Simulation summary

formula	symmetry	method	remark	result
La2NiPd3Sn4	No. 115	r2SCAN meta-GGA	-	plasma frequency 4.40 eV; r.m.s. Fermi speed 5.21 ×10⁵ m/s; ρλ 14.1 ×10⁻¹⁶ Ω m²; min. plasma freq. 3.30 eV; largest intraband plasma frequency 4.85 eV; best-axis ρλ 11.7 ×10⁻¹⁶ Ω m²
P4/mmm FePt(001) on Pm-3m KMgF3(100)	-	r²SCAN+rVV10	-	shortest interfacial contact distance 2.35 Å; interfacial dipole shift 1.91 eV
Fm-3m NiSi2(111) on Cmcm BaZnOS(001)	-	r²SCAN+rVV10	this method failed a lab check: work of separation	work of separation W_sep 0.77 J/m2
La6Sb3P2Te	No. 12	r²SCAN+rVV10	-	ε2^inter(3 eV) 10; ε2^inter(5 eV) 7.9